Simulation summary

[r²SCAN] Pd4Pt5Cu2 (space group #12): bulk resistivity times mean free path along the axis where the product is largest = 12.7 ×10⁻¹⁶ Ω m²
[r2SCAN+rVV10] CsRaVSe4 (space group P21/m): E_f = -1.5 eV per atom
[r2SCAN+rVV10] SrMg2Bi2 (space group #164), at 300 kelvin: median free path of the heat carriers = 43 nm, median group velocity of heat-carrying phonons = 1.6 km s⁻¹, median heat-carrier lifetime = 28 ps
[r²SCAN] VSbO5 (space group C2/c), (100) surface, ending in O over O and VSbO: surface formation energy = 0.8 J/m^2
[r2SCAN+U] V2O2F3 (space group #2): shear modulus = 62.6 GPa, Young's modulus of elasticity = 159 GPa, ν = 0.27, ρ_calc = 4.19 g cm⁻³, B = 112 GPa, universal anisotropic index = 1.4
[OFR2] Co2NiSi3 (space group #164), (11-20) facet, d_slab = 7.8 Å: WF = 4.8 eV
[r²SCAN] MgZrZn6 (space group Amm2): width of the photon-energy range with hyperbolic dispersion = 0.00 eV, mean ε2 over 800–2500 nm (interband only, no Drude term) = 39
[HSE06] BaCu (space group R-3m): calculated VBM–CBM gap = 0.0 eV
[r2SCAN+rVV10] Ba7PdBi2O2 (space group #139): barium 5p occupation number per atom = 5.9, centroid of the occupied Ba 5p PDOS (E_F = 0) = -14.47 eV, palladium 4d occupation number per atom = 9.7, centroid of the occupied Pd 4d PDOS (E_F = 0) = -2.34 eV, bismuth 6s occupation number per atom = 1.8, centroid of the occupied Bi 6s PDOS (E_F = 0) = -10.52 eV
[LDA] HfTi2N2 (space group #71): E_f = -2.1 eV per atom
[r²SCAN] Ti3InN (space group Pm-3m): net magnetization = 0.0 μB/atom
[r²SCAN] Ca2Ag5Zn4 (space group Immm): reflectivity for light of wavelength 450 nm = 69 %, reflectivity for light of wavelength 550 nm = 76 %, reflectivity for light of wavelength 633 nm = 76 %, reflectivity for light of wavelength 650 nm = 76 %
[r²SCAN] Gd3GaO6 (space group #36), O 1s core level, reference: IrO2, in space group 136: E_B measured from E_VBM = 527.83 eV, core-level binding energy shift = -2.17 eV, core-level shift in the initial-state approximation = -3.69 eV, relaxation contribution to the binding energy shift = 1.52 eV
[HSE06] Rh5PtNi2 (space group #8) (remark: doubtful: it includes the strain energy of another functional's geometry): E_f = -0.1 eV per atom
[r²SCAN] CaCr(PO4)2 (space group #12): offset of the first spectral maximum above the first inflection = 6.2 eV
[HSE06+D3(BJ)] C8H7BrO2 (space group #2), external pressure of 6 GPa: calculated VBM–CBM gap = 3.0 eV
[r²SCAN] CaAc2O4 (space group #139): atomic volume = 17 Å3/atom
[r2SCAN + spin-orbit coupling] LiLa(CO3)2 (space group #15): valence-band spin splitting = 0.00 meV, linear-in-k valence-band spin-splitting parameter = 0.00 eV Å, spin splitting of the conduction band = 0.00 meV, conduction-band spin-splitting constant α = 0.00 eV Å
[GAM] Sc3IrRhGe (space group #139) (remark: doubtful: it relaxed to a cell whose proportions differ from the given one's by over 8%): density of states within about 0.4 eV of the Fermi energy = 0.588 states/eV per atom
[r2SCAN0] SnSiO3 (space group P2/c): calculated VBM–CBM gap = 4.2 eV
[TM] BeCdSe2 (space group #5): calculated VBM–CBM gap = 1.7 eV
[r2SCAN+rVV10] aluminum calcium silicon oxynitride glass (Ca/(Al+Ca+Si) = 0.2, Si/(Al+Ca+Si) = 0.14, N/(N+O) = 0.17) (remark: a learned potential made the glass): density d = 2.97 g cm⁻³
[r2SCAN+rVV10 and r2SCAN] AlAsS4 (space group #23): stiffness coefficient c11 = 126 GPa, stiffness coefficient c12 = 0.1 GPa, stiffness coefficient c13 = 7.3 GPa, stiffness coefficient c22 = 12.5 GPa, stiffness coefficient c23 = 10.7 GPa, stiffness coefficient c33 = 14.3 GPa
[r²SCAN] La3RhAg2 (space group #65): mean La Bader volume = 23.4 Å^3, mean Rh Bader volume = 27.6 Å^3, mean Ag Bader volume = 28.6 Å^3